Calculations on BaNa2SiS3Se [P1] with r²SCAN yield a volume of the unit cell of 199.3 Å³ and a number of atoms in the cell of 8.

Calculations on MnPdP [P-62m, #189] with r²SCAN yield a volume of the unit cell of 122.9 Å³, a number of formula units Z of 3 and a volume per atom of 13.66 Å³.

Calculations on Sr2ScPt4Zn3 [P-4m2, #115] with r²SCAN yield a unit cell volume of 201.5 Å³ and a number of formula units Z of 1.

Calculations on BaNiZnAs2 [I-4m2, #119] with r²SCAN yield a cell volume of 212.3 Å³, a number of formula units Z of 2 and a volume per atom of 21.23 Å³.

Calculations on LaNiBi [P63/mmc, #194] with r²SCAN yield a conventional cell volume of 150.2 Å³ and a number of atoms in the cell of 6.

With PET-OMAD-S (machine-learned potential), we obtain for Ga3Al2BAs6 [P3m1] a volume of the conventional unit cell (Z = 1) of 254.9 Å³.

With r2SCAN+U, we obtain for vanadium dioxide(B) [C2/m, #12] a conventional cell volume (24 atoms) of 274.3 Å³.

With r2SCANh, we obtain for Ba3Ti3O6(BO3)2 [P31m, #157] a unit cell volume of 256.2 Å³ and a number of formula units Z of 1.

With r²SCAN, we obtain for Sr6SnSi2 [Immm] a volume of the conventional unit cell (36 atoms) of 1291 Å³.

With rev-vdW-DF2, we obtain for VSn4S10 [P-3m1, #164] a conventional cell volume (15 atoms) of 328.1 Å³ and a volume per atom of 21.87 Å³.

Calculations on linnaeite (tricobalt tetrasulfide) with GGA-PBE yield a cell volume V (56 atoms) of 803.6 Å³.

With PET-MAD-S 1.6 (machine-learned potential), we obtain for BeSnAs2 [R3m] a cell volume (hexagonal axes, Z = 3) of 270.2 Å³.

With r2SCAN+rVV10, we obtain for NiRuAl3 [I4mm, #107] a unit cell volume (10 atoms) of 129.7 Å³.

Calculations on HfZrB4 [P6/mmm, #191] with HSE yield a volume of the conventional unit cell (6 atoms) of 60.05 Å³.

Calculations on CaMg2Pt [Cmcm, #63] with GGA-PBEsol yield a volume of the conventional unit cell (Z = 4) of 355.5 Å³ and a volume per atom of 22.22 Å³.

Calculations on InGa2AlAs4 [Amm2, #38] with GGA-PBEsol yield a unit cell volume (16 atoms) of 385.1 Å³ and a volume per atom of 24.07 Å³.